First-principles data

formula  symmetry  system  functional  remark  result
GaIn3Se2S2  Cm  -  optB88-vdW  doubtful: it includes the strain energy of another functional's geometry  formation energy -0.55 eV per atom
La40O60 glass  -  Au_La  HSE06  this method missed its lab check; a learned potential made the glass  σ[ε_vert(+1→0) − E_VBM] over sites 0.28 eV; σ[ε_vert(0→-1) − E_VBM] over sites 0.20 eV; σ[ε_vert(-1→0) − E_VBM] over sites 0.45 eV; σ[ε_vert(-1→-2) − E_VBM] over sites 0.57 eV
MnMoIr6  P-6m2  spins up-up-down  PBEsol  -  magnetic moment 0.12 μB/atom
Aurivillius-phase strontium bismuth tantalum oxide  Cmc2_1  Bi_Sr, in the growth limit that most favours this defect  r²SCAN with HSE06 band edges  further charges may be stable  formation energy with the Fermi level at midgap -0.65 eV
Si40N40O20 glass  -  Mo_Si  HSE06  this method missed its lab check in oxides; a learned potential made the glass  σ[ε_vert(+2→+1) − E_VBM] over sites 0.48 eV; σ[ε_vert(+1→0) − E_VBM] over sites 0.58 eV; σ[ε_vert(0→+1) − E_VBM] over sites 0.54 eV; σ[ε_vert(0→-1) − E_VBM] over sites 0.41 eV; σ[ε_vert(-1→0) − E_VBM] over sites 0.48 eV
AlGa2PAs2  Imm2  -1% (010) epitaxial strain, {100} in tetragonal indexing  vdW-DF-cx  -  calculated largest spacing between adjacent energy levels near the Fermi level 1.289 eV; calculated energy separation between the highest filled and lowest empty states 1.289 eV
ZrY2Cs2Se6  C2/m  -  r²SCAN+rVV10 shifted to the HSE06 gap  -  long-wavelength limit of the optical refractive index n_∞ 2.36; electronic part of the relative permittivity (ε_el) 5.55; index of refraction at 589 nm 2.58; long-wavelength birefringence 0.163; optical anisotropy Δn (589 nm) 0.272; lowest photon energy with direct absorption coefficient α_dir ≥ 1 μm⁻¹ 2.86 eV
AlV3O9  C2/c  V on Al's site  HSE06  -  (+/2+) charge transition level above the VBM 1.15 eV; (+/2+) charge transition level below the CBM 2.75 eV; (0/+) charge transition level above the VBM 2.38 eV; (0/+) charge transition level below the CBM 1.51 eV
Cu2O3 (copper sesquioxide)  Fdd2  -  r²SCAN with HSE06 band edges  -  p-type pinning energy E_pin(p) − E_VBM 1.01 eV; n-type pinning energy below the conduction band minimum -1.40 eV
Zn2OS  I-42d  F_O, in the growth limit that most favours this defect  r²SCAN with HSE06 band edges  -  formation energy E_f of the defect with charge +1 for a Fermi level at the top of the valence band -1.46 eV; formation energy E_f of the defect with charge 0 for a Fermi level at the top of the valence band 1.07 eV
stannite copper cadmium tin sulphide  -  -  an optimally tuned hybrid (PBE-based, with a spin-orbit correction)  -  calculated smallest vertical gap minus fundamental gap at the optimally tuned hybrid level 0.00 eV
TiGa3InSb5  R3m  -  WC  -  magnetic moment 0.10 μB/atom